DFT results

Q: What does r2SCAN meta-GGA give for amorphous silicon aluminum oxynitride (Al/(Si+Al) = 0.37, N/(N+O) = 0.27) (remark: a learned potential made the glass)?
A: The energy of formation is -2.404 eV atom⁻¹.

Task: estimate the r2SCAN+D3 result for amorphous Ge21Sb18Se61 (remark: a learned potential made the glass).
Answer: energy of formation -0.185 eV atom⁻¹

Task: estimate the r2SCAN meta-GGA result for amorphous silicon magnesium oxynitride (Mg/(Si+Mg) = 0.14, N/(N+O) = 0.06) (remark: a learned potential made the glass).
Answer: energy of formation -2.767 eV atom⁻¹

Task: estimate the r2SCAN+D3 result for amorphous Si0.07As0.16Se0.77 (remark: a learned potential made the glass).
Answer: energy of formation -0.070 eV atom⁻¹

Q: What does r2SCAN meta-GGA give for amorphous Si0.65Y0.35O1.82 (remark: a learned potential made the glass)?
A: The energy of formation is -3.203 eV atom⁻¹.

Q: What does r2SCAN meta-GGA give for amorphous Al0.52Si0.48O1.74 (remark: a learned potential made the glass)?
A: The energy of formation is -2.995 eV atom⁻¹.

Q: What does r2SCAN+D3 give for amorphous Ga0.14Ge0.07Si0.19Se0.6 (remark: a learned potential made the glass)?
A: The energy of formation is -0.396 eV atom⁻¹.

Q: What does r2SCAN meta-GGA give for amorphous Si0.41Al0.34Sc0.25O1.7 (remark: a learned potential made the glass)?
A: The energy of formation is -3.158 eV atom⁻¹.